Compound & Space group & System & Functional & Remark & Result \\
\hline
garnet Y$_3$Al$_5$O$_{12}$ & - & oxygen-vacancy-assisted migration of oxygen-site sulfur, charge state +2 & hybrid DFT (HSE06) & - & migration barrier for 3D percolation 2.21 eV; maximum saddle-point energy of jumps in which the solute moves 1.09 eV \\
rhombohedral Zr$_3$C$_2$Bi$_2$ & R-3m, No. 166 & - & DFT (r2SCAN) & - & ρ$_{calc}$ 8.33 g/cm³; decomposition energy (negative if stable) -33 meV per atom; cohesive energy 6.05 eV per atom; density of states at the Fermi level 0.22 per eV per atom \\
PbMgC2O6 & R-3 & - & BLYP & doubtful & average electron effective mass 1.35 m_0 \\
trigonal NaLiZrF$_6$ & P312, No. 149 & - & WC & - & formation energy per atom -3.45 eV per atom \\
orthorhombic ordered Ta$_{0.5}$Nb$_{0.5}$N & Imm2, No. 44 & - & DFT (r2SCAN) & - & formation energy per atom -1.37 eV per atom \\
TbNi4B & P6/mmm & - & DFT (r2SCAN) & - & plasma frequency ω$_p$ 3.6 eV; root-mean-square Fermi velocity 0.42 ×10⁶ m/s; ω$_{log}$ 18 meV; coupling-weighted RMS phonon energy 26 meV; EPC constant λ × second moment of the phonon energy ⟨ω²⟩ 160 meV²; phonon energy at which the cumulative electron-phonon coupling λ(ω) reaches half its total 17 meV \\
α-N & Pa-3 & at 0.5 GPa & DFT (LDA) & - & average electron effective mass 1.23 m_0 \\
orthorhombic palladium(IV) fluoride (PdF$_4$) & Fdd2, No. 43 & under biaxial strain of +2.4% in the (001) plane & DFT (r2SCAN) & doubtful & average ε$_∞$ 4.104; n$_∞$ (orientational average) 2.026 \\
C15 TaV$_2$ & Fd-3m, No. 227 & (111) face, Ta-terminated, with V beneath and, on the other side, terminated by 3 V, with Ta beneath & DFT (r2SCAN) & - & surface energy averaged over both terminations 2.92 J/m2; mean direction-averaged surface stress (tensile positive) 2.0 N/m \\
CrCo2 & Cmcm & (001) surface, 9.8 Å film & DFT (PBEsol) & doubtful & workfunction 5.11 eV \\
tetragonal NbMnRu$_2$ & P4/mmm, No. 123 & - & DFT (r2SCAN) & - & 4d orbital population per Nb atom (occupied states) 4.0; barycentre of the filled part of the Nb 4d band referenced to the Fermi energy -3.24 eV; 3d orbital population per Mn atom (occupied states) 5.5; barycentre of the filled part of the Mn 3d band referenced to the Fermi energy -2.86 eV; 4d orbital population per Ru atom (occupied states) 7.4; barycentre of the filled part of the Ru 4d band referenced to the Fermi energy -2.70 eV \\
monoclinic KCmGeS$_4$ & P2$_1$, No. 4 & - & r2SCAN+rVV10 & - & spacing between the uppermost valence band and the next one of like spin 0.06 eV \\
rhombohedral Bi$_2$MgMnO$_6$ & R3, No. 146 & - & r2SCAN+U & - & asymptotic Curie temperature -13 K \\
orthorhombic BaAgIn$_4$ & Cmcm, No. 63 & - & DFT (r2SCAN) & - & electronic density of states at the Fermi level N(E$_F$) 0.32 per eV per atom \\
AgInSnS4 & Imma & - & DFT (r2SCAN) & - & 4d orbital population per Ag atom (occupied states) 9.8; Ag 4d-band center vs. VBM (occupied states) -2.79 eV; 5s orbital population per In atom (occupied states) 0.9; In 5s-band center vs. VBM (occupied states) -6.04 eV; 5p orbital population per In atom (occupied states) 1.5; 5s orbital population per Sn atom (occupied states) 1.2 \\
wurtzite mercury(II) selenide & - & - & r2SCAN+rVV10 & - & DOS(E$_F$) (with SOC) 0.00 per eV per atom \\
rhombohedral magnesium orthotellurate (Mg$_3$TeO$_6$) & R3, No. 146 & interstitial oxygen & hybrid DFT (HSE06) & - & (+/2+) thermodynamic transition level above the valence band edge 0.52 eV; (+/2+) thermodynamic transition level below the conduction band edge 4.52 eV; (0/+) thermodynamic transition level above the valence band edge 1.15 eV; (0/+) thermodynamic transition level below the conduction band edge 3.88 eV; (−/0) thermodynamic transition level above the valence band edge 4.34 eV; (−/0) thermodynamic transition level below the conduction band edge 0.70 eV \\
trigonal SnSe$_2$(0001)/trigonal HfSe$_2$(0001) interface & - & - & r2SCAN+rVV10 with HSE06 band edges & - & VBM of SnSe$_2$ relative to HfSe$_2$ -0.52 eV; CBM of SnSe$_2$ relative to HfSe$_2$ -0.25 eV \\
P63/mmc WS2(0001) on Cmce P(010) & - & - & r2SCAN+rVV10 with HSE06 band edges & - & VBM of WS$_2$ relative to P -0.878 eV; CBM of WS$_2$ relative to P 0.233 eV \\
orthorhombic Sr$_2$MnSnSe$_5$ & Cmc2$_1$, No. 36 & - & r2SCAN+rVV10 & - & density of states effective mass for electrons 0.22 m_0; effective density of states in the conduction band at 300 K 2.6e+18 cm^-3; energy difference from the first conduction band to the next with the same spin 0.47 eV; hole mass 2.2 m_0; density-of-states mass m$_d$* for holes 3.4 m_0; effective density of states in the valence band at 300 K 1.6e+20 cm^-3 \\
monoclinic YBS$_3$O$_{12}$ & C2/c, No. 15 & hydrogen interstitial, growth conditions most conducive to defect formation & r2SCAN with HSE06 band edges & - & E$_{form}$ at the VBM (q = +1) -2.15 eV; E$_{form}$ at the VBM (q = -1) 6.32 eV \\
monoclinic Sc$_5$Se$_6$ & C2/m, No. 12 & compare: mixture & RPBE & - & RPBE equilibrium volume 22.69 A^3/atom; energy of formation E$_f$ at the RPBE level -1.613 eV per atom \\
triclinic thallium cyanamide (Tl$_2$CN$_2$) & P-1, No. 2 & - & r2SCAN+rVV10 & - & average electron effective mass 0.71 m_0 \\
rhombohedral Mg$_3$FeO$_6$ & R-3, No. 148 & - & r2SCAN+U & - & plasma frequency 0.95 eV; Fermi velocity v$_F$ (rms) 0.79 ×10⁵ m/s; bulk resistivity × electron mean free path 46.4 ×10⁻¹⁶ Ω m²; plasma frequency along the direction where it is lowest 0.95 eV; ω$_p$,max 0.96 eV; product of resistivity and electron mean free path along the most favourable axis 43.9 ×10⁻¹⁶ Ω m² \\